Computed values

Compound & Symmetry & Theory & Result \\
\hline
Ca$_2$N$_2$Ni$_3$ & Cmce, #64 & r²SCAN & average QTAIM atomic volume of Ca 13.7 Å^3; average QTAIM atomic volume of Ni 18.7 Å^3; average QTAIM atomic volume of N 12.2 Å^3 \\
RbK3In2Cl6 & C2/m & r²SCAN+rVV10 & average QTAIM atomic volume of Rb 27.9 Å^3; average QTAIM atomic volume of K 21.2 Å^3; average QTAIM atomic volume of In 31.9 Å^3; average QTAIM atomic volume of Cl 37.2 Å^3 \\
CuHfInS$_3$ & P2$_1$/m, #11 & r²SCAN & average QTAIM atomic volume of Cu 12.1 Å^3; average QTAIM atomic volume of In 28.0 Å^3; average QTAIM atomic volume of Hf 12.2 Å^3; average QTAIM atomic volume of S 26.2 Å^3 \\
Ge$_2$LaTaV & I$\bar{4}$m2, #119 & r²SCAN & average QTAIM atomic volume of La 21.5 Å^3; average QTAIM atomic volume of Ta 19.0 Å^3; average QTAIM atomic volume of V 13.5 Å^3; average QTAIM atomic volume of Ge 23.0 Å^3 \\
Ba$_2$Pt$_4$Sb$_3$Sr & P$\bar{4}$m2, #115 & r²SCAN+rVV10 & average QTAIM atomic volume of Ba 26.1 Å^3; average QTAIM atomic volume of Sr 17.6 Å^3; average QTAIM atomic volume of Pt 26.9 Å^3; average QTAIM atomic volume of Sb 24.6 Å^3 \\
KLiMoO$_4$·H$_2$O & Pbca, #61 & r²SCAN & average QTAIM atomic volume of K 20.1 Å^3; average QTAIM atomic volume of Li 3.0 Å^3; average QTAIM atomic volume of Mo 11.2 Å^3; average QTAIM atomic volume of O 18.5 Å^3; average QTAIM atomic volume of H 1.6 Å^3 \\
In$_5$La$_4$Rh$_2$ & P2/m, #10 & r²SCAN & average QTAIM atomic volume of La 23.6 Å^3; average QTAIM atomic volume of Rh 24.0 Å^3; average QTAIM atomic volume of In 31.4 Å^3 \\
SrMoF5 & C2/c & r²SCAN+U & average QTAIM atomic volume of Sr 17.1 Å^3; average QTAIM atomic volume of Mo 13.3 Å^3; average QTAIM atomic volume of F 17.2 Å^3 \\